Computed values

With r²SCAN, we obtain for Pt4Ni4V3 [Immm] a calculated band gap with spin-orbit coupling of 0.00 eV. With HSE, we obtain for C20H17NO8S2 [P1] a calculated band gap of 3.64 eV. With r²SCAN, we obtain for BaPd4B [Pnma] a highest phonon energy of 70 meV. Calculations on CmBr2Cl6 [P-1] with r²SCAN+rVV10 yield a calculated band gap with spin-orbit coupling of 0.00 eV. Calculations on CaSr5 [Amm2] with r²SCAN yield a magnetisation of 0.001 T. Calculations on Al5PAs4 [I-4] with GFN1-xTB (tight binding) yield a lowest optical phonon at the zone centre (negative if imaginary) of 88.58 cm⁻¹. Calculations on IrI2Cl [C2/m] with r²SCAN+rVV10 yield a field gradient Vzz (I) of -71.9 ×10²¹ V/m², a field gradient's asymmetry (I) of 0.33, a quadrupole coupling size (I) of 1196 MHz, a highest NQR line (I) of 351 MHz, a field gradient Vzz (Cl) of -19.4 ×10²¹ V/m² and a field gradient's asymmetry (Cl) of 0.48. Calculations on Ge4Se7F2 [C2221] with r²SCAN+rVV10 yield a density of 4.55 g/cm³, an energy above competing phases of 16 meV/atom and a cohesive energy of 3.56 eV/atom. With r²SCAN, we obtain for γ-CaP2O6 (remark: signs depend on the cell's orientation) a piezoelectric stress coefficient (e11) of -0.20 C/m², a piezoelectric stress coefficient (e12) of 0.06 C/m², a piezoelectric stress coefficient (e13) of 0.05 C/m², a piezoelectric stress coefficient (e15) of -0.01 C/m², a piezoelectric stress coefficient (e24) of 0.11 C/m² and a piezoelectric stress coefficient (e26) of 0.15 C/m². With r²SCAN, we obtain for Pd6WNb [Pmm2] a plasma frequency of 3.68 eV, a rms Fermi velocity of 3.66 ×10⁵ m/s, a resistivity times mean free path of 14.9 ×10⁻¹⁶ Ω m², a lowest plasma frequency of 2.77 eV, a highest plasma frequency of 4.86 eV and a resistivity times mean free path along best axis of 8.44 ×10⁻¹⁶ Ω m². Calculations on C8H7CuIN3 [P-1] with r²SCAN+rVV10 shifted to the HSE06 gap yield a refractive index at long wavelengths of 1.97, an electronic permittivity of 3.90, a refractive index at 589 nm of 2.09, a birefringence at long wavelengths of 0.392, a birefringence at 589 nm of 0.483 and an onset of direct absorption at 1 per μm of 2.67 eV. With r²SCAN, we obtain for In3RuSc3Si2 [P-62m] a mean Bader basin volume (Sc) of 12.2 Å³, a mean Bader basin volume (Ru) of 23.0 Å³, a mean Bader basin volume (In) of 21.0 Å³ and a mean Bader basin volume (Si) of 26.6 Å³. Calculations on Bi2SiS5 [P-1] with HSE06+D3 yield a calculated least direct gap of 2.40 eV and a density of 5.55 g/cm³. With GGA-PBEsol, we obtain for Zn3Au5 [P4/mmm] a volume of 15.8 Å³/atom. With r²SCAN, we obtain for Ge (110) covered by CaGe an interface energy of 0.50 J/m². With r²SCAN, we obtain for SnCuPd2 [Fm-3m] a shear modulus of 24.7 GPa, a Young's modulus of 70.5 GPa, a Poisson ratio of 0.43, a density of 10.7 g/cm³, a hydrostatic bulk modulus of 159 GPa and a universal anisotropy index of 50. Measurements on SnCuPd2 (cabriite) find a density of 10.7 g/cm³. With r²SCAN, we obtain for neutral hydrogen in an interstitial position in BiCu7O12 [Im-3] (40-site supercell) a largest shift of a host atom of 0.157 Å. Calculations on H5O9KS2 [P21/c] with r²SCAN shifted to the HSE06 gap yield a refractive index at 589 nm (at 27° from a) of 1.47, a refractive index at 589 nm (along b) of 1.51 and a refractive index at 589 nm (at 43° from c) of 1.54. Calculations on BaP10 [Cmc21] with r²SCAN yield an energy above hull of 0.0 meV/atom, a cohesive energy of 3.61 eV/atom and a density of 2.94 g/cm³. With GGA-PBEsol, we obtain for Ti5W [C2/m] an energy of formation of 0.02 eV/atom. With r²SCAN, we obtain for κ-Mo4Zr9B a resistivity times mean free path along worst axis of 36.9 ×10⁻¹⁶ Ω m². Calculations on Cu2HfY [P4/mmm] with r²SCAN yield a field gradient Vzz (Y) of -6.54 ×10²¹ V/m², a field gradient's asymmetry (Y) of 0.00, a field gradient Vzz (Hf) of 15.7 ×10²¹ V/m², a field gradient's asymmetry (Hf) of 0.00, a quadrupole coupling size (Hf) of 1277 MHz and a highest NQR line (Hf) of 274 MHz. Calculations on PdCu2Ti3 [P4/mmm] (constrained to the Ti3Ir2Pd lattice) with GGA-PBEsol yield a density of states within about 0.2 eV of the Fermi level of 1.440 states/eV per atom, a Drude plasma energy (mean over directions) of 4.523 eV, a Drude plasma energy (in the basal plane) of 5.258 eV, a Drude plasma energy (along c) of 2.465 eV, a resistivity times mean free path, ρλ (mean over directions) of 7.524 10⁻¹⁶ Ω m² and a resistivity times mean free path, ρλ (in the basal plane) of 5.641 10⁻¹⁶ Ω m². With AMSET (on r²SCAN's bands), we obtain for InGeAsS [P3m1] (wavelength: 580, thickness: 500, diameter: 5, bias: 0, gap: HSE06, bands: semilocal) a mobility of electrons in the photodiode of 551.4 cm²/(V s) and a mobility of holes in the photodiode of 224.0 cm²/(V s). With HSEsol, we obtain for AuSi2As2P [Cmc21] a net moment of 0.00 μB/atom. With PBEsol+D3(BJ), we obtain for SrMg2SbBi [P3m1] a calculated smallest direct gap of 1.129 eV. Calculations on RuMoV6 [Amm2] with r²SCAN yield an electrons per atom (filled shells, V 3d) of 3.9, a band centre from the Fermi level (filled shells, V 3d) of -1.52 eV, an electrons per atom (filled shells, Mo 4d) of 5.4, a band centre from the Fermi level (filled shells, Mo 4d) of -2.47 eV, an electrons per atom (filled shells, Ru 4d) of 7.3 and a band centre from the Fermi level (filled shells, Ru 4d) of -3.24 eV. With HSE, we obtain for MoTiNb4 [P-3m1] a bulk modulus of 184 GPa. Calculations on TiNi4As2 [P42/mnm] with r²SCAN + spin-orbit coupling yield a spin magnetisation of 0.10 T. Calculations on a lithium substitutional on zinc in ZnCdSe2 [Cm] (Wyckoff position 2a (0.75, 0, 0.24)) with r²SCAN+rVV10 with HSE06 band edges yield a transition level above valence band (0/-1) of 0.06 eV and a transition level below conduction band (0/-1) of 1.79 eV. With r²SCAN, we obtain for Au8Ca [I4/mmm] a calculated band gap with spin-orbit coupling of 0.00 eV. With r²SCAN, we obtain for Cd2P3I [C2/c] a static permittivity of 16.6.